Formula; Symmetry; Functional; Conventional cell volume [Å³]; Number of atoms in the cell; Volume per atom [Å³]
NbSe5; Cmcm; r²SCAN+rVV10; 598.3; 24; 24.93